{"compound": "SnZnBaSi2", "space_group": "#119", "method": "r2SCAN+SOC", "unit cell volume [Å³]": 235.3, "number of atoms in the cell": 10}
{"compound": "TiSeS4", "space_group": "#10", "method": "HSE06+D3", "unit-cell volume [Å³]": 122.6, "number of formula units Z": 1, "volume per atom [Å³]": 20.44}
{"compound": "Cd2AgCe", "space_group": "#225", "method": "r²SCAN", "conventional cell volume [Å³]": 374.1, "number of formula units Z": 4}
{"compound": "Sn5Li2", "space_group": "#127", "method": "GGA-PBEsol", "conventional cell volume (14 atoms) [Å³]": 321.0}
{"compound": "VMg3Se4", "space_group": "P-43m", "method": "GGA-PBEsol", "conventional cell volume (Z = 1) [Å³]": 222.7, "volume per atom [Å³]": 27.84}
{"compound": "double perovskite MgPb2TeO6", "space_group": "#225", "method": "HSE06+D3", "conventional cell volume [Å³]": 492.0, "number of atoms in the cell": 40, "volume per atom [Å³]": 12.30}
{"compound": "NbTiSrRbO6", "space_group": "#6", "method": "r²SCAN", "cell volume [Å³]": 256.6, "number of formula units Z": 2, "volume per atom [Å³]": 12.83}
{"compound": "sulvanite (VCu3S4)", "method": "r2SCAN0", "unit cell volume (8 atoms) [Å³]": 159.3}
{"compound": "Au2BaGeTe4", "space_group": "#23", "method": "r²SCAN", "unit cell volume [Å³]": 546.7, "number of atoms in the cell": 16}
{"compound": "EuLuCuS3", "space_group": "Cmcm", "method": "r²SCAN", "cell volume V [Å³]": 492.7, "number of atoms in the cell": 24}
{"compound": "SrBa3", "space_group": "#225", "method": "PET-OMAD-S (machine-learned potential)", "unit cell volume [Å³]": 899.6, "number of formula units Z": 4, "volume per atom [Å³]": 56.23}
{"compound": "Pt3CaP2F2", "space_group": "#12", "method": "r²SCAN", "unit cell volume [Å³]": 554.6, "number of formula units Z": 4}
{"compound": "perovskite-type Rh3ErC", "method": "revPBE+U", "conventional cell volume [Å³]": 73.14, "number of atoms in the cell": 5}
{"compound": "half-Heusler BiNiLu", "space_group": "#216", "method": "GGA-PBEsol", "unit cell volume [Å³]": 250.6, "number of atoms in the cell": 12}
{"compound": "Ir3Sc2Si4", "space_group": "#64", "method": "r²SCAN", "unit cell volume [Å³]": 545.8, "number of formula units Z": 4}
{"compound": "Ni4HfAs4", "space_group": "#6", "method": "r2SCAN+rVV10", "unit cell volume (18 atoms) [Å³]": 263.5}
{"compound": "InTlMg2", "space_group": "#216", "method": "GGA-PBE", "cell volume [Å³]": 411.9, "number of atoms in the cell": 16}
{"compound": "PbSrLi2Sb2", "space_group": "#164", "method": "SevenNet-l3i5 (machine-learned potential)", "volume of the conventional unit cell [Å³]": 160.8, "number of formula units Z": 1}
{"compound": "TaNbPt4Al6", "space_group": "I4/mmm", "method": "r²SCAN", "volume of the unit cell [Å³]": 366.1, "number of formula units Z": 2}
{"compound": "Al4PAs3", "space_group": "#8", "method": "GGA-PBEsol", "unit cell volume [Å³]": 357.1, "number of formula units Z": 2}
{"compound": "Ti6SiC4", "space_group": "#63", "method": "r²SCAN", "volume of the unit cell [Å³]": 518.3, "number of formula units Z": 4}
{"compound": "Nb3Sr2BaO9", "space_group": "#123", "method": "PET-MAD-S 1.6 (machine-learned potential)", "unit cell volume (Z = 1) [Å³]": 200.6}
{"compound": "TiGe", "space_group": "Cmcm", "method": "r²SCAN", "unit cell volume (8 atoms) [Å³]": 127.8}
{"compound": "CdHgTe2", "space_group": "Pmn21", "method": "GGA-PBEsol", "unit-cell volume [Å³]": 274.8, "number of formula units Z": 2}
{"compound": "ZrBaN2", "space_group": "#129", "method": "GAM", "cell volume V (Z = 2) [Å³]": 150.3}
{"compound": "NiSO4", "space_group": "#63", "method": "vdW-DF2", "conventional cell volume (24 atoms) [Å³]": 276.5}
{"compound": "fcc Ir", "space_group": "#225", "method": "GGA-PBE", "unit cell volume (4 atoms) [Å³]": 57.98}
{"compound": "Cr2SrS4", "space_group": "#74", "method": "r²SCAN", "volume of the unit cell (Z = 4) [Å³]": 584.6, "volume per atom [Å³]": 20.88}
{"compound": "2H-Ge", "method": "GGA-PBE", "volume of the conventional unit cell [Å³]": 95.32, "number of atoms in the cell": 4}
{"compound": "PbSi5C6", "space_group": "Cm", "method": "GGA-PBEsol", "volume of the conventional unit cell (Z = 2) [Å³]": 274.9, "volume per atom [Å³]": 11.45}
{"compound": "ordered Mg0.5Zn0.5Te", "space_group": "#115", "method": "GGA-PBEsol", "volume of the conventional unit cell [Å³]": 244.3, "number of atoms in the cell": 8, "volume per atom [Å³]": 30.53}
{"compound": "body-centered cubic Pt", "method": "r²SCAN", "unit-cell volume [Å³]": 31.04, "number of atoms in the cell": 2}